Calculated properties

ScRhCu$_{2}$ (I4/mmm) was studied in r2SCAN, where its unscreened Drude plasma energy equals 4.01 eV, its lowest principal unscreened plasma frequency equals 3.71 eV, its position of the lowest plasmon resonance equals 8.78 eV, its total solar absorptance of an opaque surface equals 47 %, its T$_{lum}$ (film thickness 10 nm) equals 23 % and its bandwidth of hyperbolic dispersion equals 0.00 eV.

Within r2SCAN, Zr$_{2}$Pd$_{2}$CuAgIn$_{2}$ (P$\bar{4}$m2) is found to have an unscreened Drude plasma energy of 3.65 eV, a lowest principal unscreened plasma frequency of 3.53 eV, a position of the lowest plasmon resonance of 12.89 eV, a total solar absorptance of an opaque surface of 50 %, a T$_{lum}$ (film thickness 10 nm) of 36 % and a bandwidth of hyperbolic dispersion of 0.00 eV.

Y$_{2}$IrAu (Fm$\bar{3}$m) was studied in r2SCAN, where its unscreened Drude plasma energy equals 5.79 eV, its position of the lowest plasmon resonance equals 11.33 eV, its plasmonic figure of merit −ε′/ε″ at 633 nm equals 0.09, its total solar absorptance of an opaque surface equals 40 %, its T$_{lum}$ (film thickness 10 nm) equals 42 % and its average imaginary part of the interband relative permittivity (800–2500 nm) equals 24.

Within r2SCAN, Sc$_{5}$Zr$_{3}$N$_{8}$ (R$\bar{3}$m) is found to have an unscreened Drude plasma energy of 5.86 eV, a position of the lowest plasmon resonance of 2.12 eV, an extent of the optically clear region above the plasmon energy of 0.63 eV, a plasmonic figure of merit −ε′/ε″ at 633 nm of 2.3, a total solar absorptance of an opaque surface of 37 % and a T$_{lum}$ (film thickness 10 nm) of 94 %.

Within r2SCAN, URh6Pb (P4/mmm) is found to have an unscreened Drude plasma energy of 4.20 eV, a lowest principal unscreened plasma frequency of 4.14 eV, a plasmonic figure of merit −ε′/ε″ at 633 nm of 0.01, a total solar absorptance of an opaque surface of 36 %, a T$_{lum}$ (film thickness 10 nm) of 15 % and a bandwidth of hyperbolic dispersion of 0.00 eV.

Within r2SCAN, La3Ir3Si (C2/m) is found to have an unscreened Drude plasma energy of 2.24 eV, a lowest principal unscreened plasma frequency of 1.71 eV, a position of the lowest plasmon resonance of 13.30 eV, a total solar absorptance of an opaque surface of 44 %, a T$_{lum}$ (film thickness 10 nm) of 21 % and a bandwidth of hyperbolic dispersion of 0.00 eV.

Within r2SCAN, Ti$_{3}$NbN (C2/m) is found to have an unscreened Drude plasma energy of 2.68 eV, a lowest principal unscreened plasma frequency of 2.41 eV, a position of the lowest plasmon resonance of 17.34 eV, a plasmonic figure of merit −ε′/ε″ at 633 nm of 0.08, a total solar absorptance of an opaque surface of 40 % and a T$_{lum}$ (film thickness 10 nm) of 22 %.

Ca$_{2}$Ir$_{5}$SnSi$_{2}$ (P4/mbm) was studied in r2SCAN, where its unscreened Drude plasma energy equals 3.64 eV, its lowest principal unscreened plasma frequency equals 2.52 eV, its position of the lowest plasmon resonance equals 18.27 eV, its total solar absorptance of an opaque surface equals 41 %, its T$_{lum}$ (film thickness 10 nm) equals 28 % and its bandwidth of hyperbolic dispersion equals 0.00 eV.

Pt6Zn5Ga (Immm) was studied in r2SCAN, where its unscreened Drude plasma energy equals 7.04 eV, its lowest principal unscreened plasma frequency equals 5.96 eV, its position of the lowest plasmon resonance equals 16.13 eV, its plasmonic figure of merit −ε′/ε″ at 633 nm equals 0.38, its total solar absorptance of an opaque surface equals 35 % and its T$_{lum}$ (film thickness 10 nm) equals 34 %.

SmCu2Sn2 (P4/nmm) was studied in r2SCAN, where its unscreened Drude plasma energy equals 4.70 eV, its lowest principal unscreened plasma frequency equals 3.86 eV, its position of the lowest plasmon resonance equals 13.44 eV, its total solar absorptance of an opaque surface equals 41 %, its T$_{lum}$ (film thickness 10 nm) equals 21 % and its bandwidth of hyperbolic dispersion equals 0.00 eV.

Within r2SCAN, YPd$_{2}$In (P6$_{3}$/mmc) is found to have an unscreened Drude plasma energy of 5.26 eV, a lowest principal unscreened plasma frequency of 4.33 eV, a position of the lowest plasmon resonance of 11.69 eV, a plasmonic figure of merit −ε′/ε″ at 633 nm of 0.76, a total solar absorptance of an opaque surface of 37 % and a T$_{lum}$ (film thickness 10 nm) of 50 %.

Within r2SCAN, ScNiPb (P$\bar{6}$2m) is found to have an unscreened Drude plasma energy of 2.99 eV, a lowest principal unscreened plasma frequency of 1.10 eV, a position of the lowest plasmon resonance of 14.05 eV, a total solar absorptance of an opaque surface of 43 %, a T$_{lum}$ (film thickness 10 nm) of 20 % and a bandwidth of hyperbolic dispersion of 0.28 eV.

Within r2SCAN, Mg$_{5}$Ga$_{2}$Sn (I4/mcm) is found to have an unscreened Drude plasma energy of 4.81 eV, a lowest principal unscreened plasma frequency of 4.67 eV, a position of the lowest plasmon resonance of 12.74 eV, a plasmonic figure of merit −ε′/ε″ at 633 nm of 0.36, a total solar absorptance of an opaque surface of 29 % and a T$_{lum}$ (film thickness 10 nm) of 15 %.

Mg$_{3}$ZnGa$_{4}$ (C2/m) was studied in r2SCAN, where its unscreened Drude plasma energy equals 7.34 eV, its lowest principal unscreened plasma frequency equals 6.18 eV, its position of the lowest plasmon resonance equals 13.11 eV, its plasmonic figure of merit −ε′/ε″ at 633 nm equals 0.57, its total solar absorptance of an opaque surface equals 22 % and its T$_{lum}$ (film thickness 10 nm) equals 11 %.

TiPt$_{5}$Si (P4/mmm) was studied in r2SCAN, where its unscreened Drude plasma energy equals 2.89 eV, its lowest principal unscreened plasma frequency equals 2.79 eV, its total solar absorptance of an opaque surface equals 42 %, its T$_{lum}$ (film thickness 10 nm) equals 11 % and its average imaginary part of the interband relative permittivity (800–2500 nm) equals 23.

Ag2ZnAl2 (C2/c) was studied in r2SCAN, where its unscreened Drude plasma energy equals 6.86 eV, its lowest principal unscreened plasma frequency equals 5.64 eV, its position of the lowest plasmon resonance equals 12.23 eV, its plasmonic figure of merit −ε′/ε″ at 633 nm equals 0.32, its total solar absorptance of an opaque surface equals 27 % and its T$_{lum}$ (film thickness 10 nm) equals 10 %.